DFT results

According to DFT-HSE06, In6S7 (hexaindium heptasulfide) in P2_1/m has a cell volume (26 atoms) of 611.5 Å³.

According to DFT-r2SCAN, BaNiGe in Pnma has a unit cell volume (12 atoms) of 302.8 Å³.

At the DFT-HSE06 level, LiHSe (lithium hydrogen selenide) in Cc shows a volume of the conventional unit cell (12 atoms) of 219.9 Å³.

At the DFT-r2SCAN level, La2Hg3Cd in P6/mmm shows a conventional cell volume of 319.9 Å³ and a number of formula units Z of 2.

According to HISS, TiMnCoSn in F-43m has a conventional cell volume (16 atoms) of 213.3 Å³ and a volume per atom of 13.33 Å³.

At the DFT (LDA) level, Y2AgSn in Amm2 shows a volume of the conventional unit cell of 197.2 Å³ and a number of formula units Z of 2.

At the MS-PBEl level, Ca4MgTe4S in Immm shows a volume of the conventional unit cell (20 atoms) of 610.1 Å³ and a volume per atom of 30.50 Å³.

At the DFT-r2SCAN level, VCrAlC in P-3m1 shows a cell volume (Z = 2) of 92.72 Å³.

According to PET-OMat-S+D3(BJ) (machine-learned potential), Sc2Cl2I3Br in P1 has a volume of the unit cell of 268.1 Å³ and a number of atoms in the cell of 8.

At the DFT (LDA) level, K2ZrTaO6 in Fm-3m shows a unit cell volume (Z = 4) of 528.7 Å³.

At the DFT-PBEsol level, Ni2V2N in P4/mmm shows a conventional cell volume (Z = 1) of 53.74 Å³.

According to MACE-MPA-0 (machine-learned potential), PtSn4 in Ccce has a unit cell volume (20 atoms) of 490.4 Å³.

At the DFT-r2SCAN level, Ba12Pd6Au in Im-3 shows a unit cell volume of 1492 Å³ and a number of atoms in the cell of 38.

According to DFT-r2SCAN, BaRu2O5 in R3m has a unit-cell volume (hexagonal axes, 96 atoms) of 1222 Å³.

According to SevenNet-l3i5 (machine-learned potential), HfRuNiSi2 in Cccm has a unit cell volume of 294.2 Å³ and a number of formula units Z of 4.

According to rMS-RPBEl, NaBrF2 in R-3m has a volume of the unit cell (hexagonal axes) of 249.4 Å³ and a number of formula units Z of 3.

According to r2SCAN+SOC, MgSc2Au in Fm-3m has a cell volume of 325.9 Å³ and a number of formula units Z of 4.

According to DFT-r2SCAN, ScWN3 in R3c has a cell volume (hexagonal axes) of 346.8 Å³ and a number of atoms in the cell of 30.

According to vdW-DF2, V5Cu in P2/m has a volume of the conventional unit cell (Z = 1) of 83.43 Å³ and a volume per atom of 13.91 Å³.

According to SevenNet-0 (machine-learned potential), HfGe in Fm-3m has a unit-cell volume (8 atoms) of 160.1 Å³.

At the DFT-PBEsol level, CaYLi2In2 in P-3m1 shows a volume of the unit cell of 146.1 Å³, a number of atoms in the cell of 6 and a volume per atom of 24.34 Å³.

At the DFT-PBEsol level, In7P5As2 in R3m shows a cell volume (hexagonal axes) of 1099 Å³, a number of atoms in the cell of 42 and a volume per atom of 26.17 Å³.

According to DFT-r2SCAN, Cs2PdPoO6 in P-3m1 has a cell volume V of 202.4 Å³, a number of atoms in the cell of 10 and a volume per atom of 20.24 Å³.

According to r2SCAN+U+rVV10, VBrCl2 in P-1 has a conventional cell volume of 203.9 Å³ and a number of atoms in the cell of 8.

According to DFT-HSE06, RbBaP in F-43m has a unit cell volume (12 atoms) of 470.3 Å³.

At the AM05 level, ScZrGa in I4mm shows a unit cell volume (6 atoms) of 119.5 Å³.

According to revTPSS, SnO2 (tin dioxide) in P6_3/mmc has a conventional cell volume (Z = 4) of 350.2 Å³.

According to PET-OMat-S (machine-learned potential), rock-salt MgSe in Fm-3m has a cell volume of 167.0 Å³ and a number of formula units Z of 4.

According to r2SCAN+rVV10, MgZnS2 in Pmn2_1 has a unit cell volume of 167.0 Å³ and a number of formula units Z of 2.

According to r2SCAN+D3(BJ), C7H7NO2Te4 in P2_1/c has a cell volume (84 atoms) of 1217 Å³.

According to OFR2, Ti2Co in I4/mmm has a unit cell volume (6 atoms) of 84.03 Å³ and a volume per atom of 14.01 Å³.

According to DFT-r2SCAN, CsRuO3 in P-6m2 has a unit-cell volume (10 atoms) of 180.1 Å³ and a volume per atom of 18.01 Å³.